Computed values

Q: What does r²SCAN give for Li<sub>2</sub>LaYSe<sub>4</sub> in P2/m, no. 10?
A: The computed band gap is 2.0 eV.

Q: What does r2SCAN+rVV10 give for LiNdBi in Pnma, no. 62 (remark: 4f moments left out; the magnetic order is undecided)?
A: The largest atomic moment is 0.19 μB, the magnetisation is 0.00 T, the size of the spin polarisation at Fermi level is 0.00 % and the lead of parallel spins over the best other order is -3 meV per magnetic atom.

Task: estimate the r²SCAN result for La<sub>2</sub>Zn<sub>4</sub>GaSi<sub>3</sub> in P-4m2, no. 115.
Answer: mean Bader charge (La) 1.49 e, mean Bader charge (Zn) -0.08 e, mean Bader charge (Ga) -0.34 e and mean Bader charge (Si) -0.78 e

Task: estimate the r²SCAN result for Pd2Pt3In2 in C2/m.
Answer: elastic constant (C46) 16.7 GPa

Task: estimate the r²SCAN result for Pd5AlTe in P4/mmm.
Answer: reflectance (450 nm) 58 %, reflectance (550 nm) 64 %, reflectance (633 nm) 67 % and reflectance (650 nm) 68 %

Task: estimate the r2SCAN and r2SCAN+rVV10 result for TlSbP2Se6 in P21.
Answer: static dielectric constant 20

Task: estimate the HSE06 + SOC result for conduction electrons in BeGeAsP in Cc, no. 9.
Answer: Seebeck coefficient at 300 K (doping 1e+18 per cm³) -424 μV/K, Seebeck coefficient at 300 K (doping 1e+19 per cm³) -235 μV/K, Seebeck coefficient at 300 K (doping 1e+20 per cm³) -92 μV/K and Seebeck coefficient at 300 K (doping 1e+21 per cm³) -35 μV/K

Q: What does LDA give for HgB2C8N8 in P-3m1 (-3% biaxial strain in the (0001) plane)?
A: The computed smallest direct gap is 4.496 eV.

Task: estimate the PBEsol result for the (101) surface of Rb2TeO2F4 in I4/m (15.3 Å film).
Answer: computed smallest direct gap 3.320 eV

Q: What does r²SCAN give for Cu2Al2TeSeS2 in P1?
A: The mean distance from Te to its 4 nearest neighbours is 2.564 Å.

Q: What does r²SCAN give for CrB-type YbSi in Cmcm?
A: The interband ε2 (0.5 eV) is 47, the interband ε2 (0.75 eV) is 32, the interband ε2 (1 eV) is 20, the interband ε2 (1.25 eV) is 13, the interband ε2 (1.5 eV) is 11 and the interband ε2 (2 eV) is 8.8.

Task: estimate the r²SCAN result for Ti<sub>2</sub>MnCdC in P4/mmm, no. 123 (remark: doubtful: a missing or small moment may come from starting with too little spin, or none).
Answer: density 6.669 g/cm³, mean distance to the nearest neighbour 2.170 Å, lattice constant a 4.291 Å, lattice constant c 3.720 Å and mean distance from the Ti site to its 2 nearest neighbours 2.146 Å